Computed values

At the r2SCAN level, tetragonal Co1 Si3 Sr1 (I4mm) shows a γ at τ$_{max}$ of 32 % and a τ$_{ideal}$ on (001) along [100] of 13.7 GPa.
According to r2SCAN, monoclinic Cd1 Mg2 O3 (Cc) has a refractive index with the optical electric field at polar angle 15° from the z-axis and azimuthal angle 180° from the x-axis of 1.868, a n$_{b}$ of 1.870 and a refractive index with the optical electric field at polar angle 75° from the z-axis and azimuthal angle 0° from the x-axis of 1.874.
According to r2SCAN, tetragonal N1 Ti1 Zn1 Zr2 (P4/mmm) has a N 2p orbital occupancy per atom of 4.1 and a N 2p-band center vs. E$_{F}$ (occupied states) of -5.23 eV.
According to r²SCAN+SOC, tetragonal Au4 Ca1 Pt2 (I4/mmm) (uniaxial strain ε = +2.4% along [110]) has an average DOS within approximately ±0.2 eV of the Fermi level of 0.420 states/eV per atom.
At the r2SCAN level, orthorhombic B2 Mo1 O6 (P222$_{1}$) shows a density of 3.13 g cm⁻³, a formation energy ΔE$_{cp}$ relative to the most competing phases of 40 meV atom⁻¹ and a crystal binding energy relative to isolated atoms of 6.19 eV/atom.
According to r2SCAN, Ti2ReZn (P4/mmm) has an absolute value of eQV_zz/h at the rhenium nucleus of 690 MHz, a highest pure quadrupole resonance frequency of rhenium of 207 MHz, a Zn-site V$_{zz}$ of -1.46 ×10²¹ V/m², a (V$_{xx}$ − V$_{yy}$)/V$_{zz}$ at the Zn site of 0.00, an absolute value of eQV_zz/h at the zinc nucleus of 4.30 MHz and a highest pure quadrupole resonance frequency of zinc of 1.29 MHz.
At the r2SCAN level, tetragonal magnesium indium oxide (P4$_{1}$22) shows a one-dimensional rms displacement of Mg atoms at 298 K of 0.074 Å, a one-dimensional rms displacement of In atoms at 298 K of 0.068 Å and a one-dimensional rms displacement of O atoms at 298 K of 0.076 Å.
At the r2SCAN level, tetragonal Nb1 Pd2 Rh1 (I4/mmm) shows a Nb-site V$_{zz}$ of -2.92 ×10²¹ V/m², a (V$_{xx}$ − V$_{yy}$)/V$_{zz}$ at the Nb site of 0.00, an absolute value of eQV_zz/h at the niobium nucleus of 22.6 MHz, a highest pure quadrupole resonance frequency of niobium of 3.77 MHz, a Rh-site V$_{zz}$ of -14.2 ×10²¹ V/m² and a (V$_{xx}$ − V$_{yy}$)/V$_{zz}$ at the Rh site of 0.00.
At the PBEsol+SOC level, a neutral vacant Bi site (Va$_{\mathrm{Bi}}$) in monoclinic Bi2 Br1 S4 Sc1 (C2/m) (periodic cell with 48 atoms) (remark: doubtful: differences from other cells or methods may come from unequal k-meshes, smearings or other settings) shows a max. atomic spin moment m$_{s}$ of 0.212 Bohr magnetons.
At the r2SCAN level, monoclinic Ba3 O21 Ta4 Ti4 (C2/c) shows a bulk modulus divided by modulus of rigidity of 1.78, a longitudinal acoustic velocity of 6.35 km/s, a transverse sound velocity of 3.60 km/s, an average speed of sound of 4.00 km/s, a T$_{Debye}$ of 506 K and a minimum lattice thermal conductivity κ$_{min}$ of 1.4 W/(m K).
According to r²SCAN+rVV10, Ru-terminated RuSi (111) (caesium chloride type) covered by Cu$_{3}$Au (111) has a work of separation of 2.88 J m-2, a work of adhesion W$_{ad}$ (at most 2γ_metal) of 2.88 J m-2, a wetting angle θ of 40 ° and an equilibrium interfacial distance d$_{0}$ of 1.70 Å.
At the r2SCAN level, tetragonal Ir4 Y1 Zn8 (I4/mmm) shows a λ$_{dip}$ (reflectance) of 520 nm and a R at the reflectance dip of 37 %.
At the r²SCAN+rVV10 level, cubic O1 Sr3 Zn1 (Pm$\bar{3}$m) shows a Zn 3d orbital occupancy per atom of 10, a Zn 3d-band center vs. E$_{F}$ (occupied states) of -6.90 eV, an O 2p orbital occupancy per atom of 5.4 and an O 2p-band center vs. E$_{F}$ (occupied states) of -4.49 eV.
At the r2SCAN level, tetragonal Mo1 Ti3 Zn2 (P4/mmm) shows an ε$_{2}$ at 3 eV excluding the intraband (Drude) term of 15 and an ε$_{2}$ at 5 eV excluding the intraband (Drude) term of 8.4.
At the HSE06 with spin–orbit coupling level, holes in trigonal Ag2 Ba1 S2 (P$\bar{3}$m1) shows a peak relaxation-time-normalized power factor at 300 K with S at least 100 μV K⁻¹ in absolute value of 18 ×10¹⁰ W/(m K² s).
According to HSE06, an Yb-on-Zr substitution (Yb$_{\mathrm{Zr}}$) in zirconium-oxygen glass (33.3 at.% Zr and 66.7 at.% O) (remark: this method missed its lab check; a learned potential made the glass; often inside a band) has a σ[ε$_{vert}$(-1→-2) − E$_{VBM}$] over sites of 0.22 eV.
At the r2SCAN level, orthorhombic Hf1 O5 Y2 (Pnma) shows a Hf–O nearest-neighbor distance of 1.94 Å and an Y–O nearest-neighbor distance of 2.28 Å.
At the r²SCAN+D3(BJ) level, monoclinic Cd1 I6 Mg2 (C2/m) shows a volume of 35 Å^3/atom.
According to phonons alone in r²SCAN, at 300 K, rhombohedral Al4 As2 Ca1 Co1 (R$\bar{3}$m) (spin-orbit: if heavy) has a phonon-limited electrical resistivity at 300 K of 25.92 uOhm cm and an electron mean free path λ at 300 K (r2SCAN, with any SOC correction) of 18.0 nm.
At the r²SCAN+rVV10 level, the Cu (100)–1L ZrNCl interface shows an unrelaxed W$_{sep}$ of 0.441 J m-2, a monolayer–substrate separation of 2.76 Å, a contact work function of 4.62 eV and a VL shift on addition of the two-dimensional layer of 0.0859 eV.
According to PBEsol, γ′-TiCo$_{3}$ (biaxially strained by -1.2% in the (110) plane) (remark: doubtful: the cells may be in different spin or electronic states, so their differences needn't come from the stated change) has a lowest optical phonon frequency at Γ (imaginary shown as negative) of 204.8 cm^-1.
According to r2SCAN, an Al-on-Co substitution (Al$_{\mathrm{Co}}$) (site 3 of 3) in tetragonal Co3 Ni1 Pd2 Pt2 (P$\bar{4}$m2) (1-in-12 replacement) has a lattice parameter along the a axis of 3.833 Å, a c of 7.243 Å, an average bond length at the dopant site (12 nearest neighbors) of 2.677 Å and a per-atom volume change ΔV/V$_{0}$ of 0.722 %.
At the SCAN level, zincochromite (zinc chromite) shows a G (polycrystalline average) of 81.6 GPa, an E (polycrystalline average) of 216 GPa, an orientation-averaged Poisson's ratio of 0.326, a stiffness matrix element C11 of 292 GPa, a stiffness matrix element C12 of 164 GPa and a stiffness matrix element C13 of 164 GPa.
According to r²SCAN with HSE06 band edges, a N-on-O substitution (N$_{\mathrm{O}}$) in orthorhombic aluminum tetraoxycarbide (Cmc2$_{1}$) (Wyckoff site 4a, (x, y, z) = (0, 0.2, 0.84), atomic chemical potentials minimizing the defect formation energy) has an E$_{f}$(q = +1, E$_{F}$ = E$_{VBM}$) of 2.06 eV, an E$_{f}$(q = 0, E$_{F}$ = E$_{VBM}$) of 2.60 eV and an E$_{f}$(q = -1, E$_{F}$ = E$_{VBM}$) of 4.90 eV.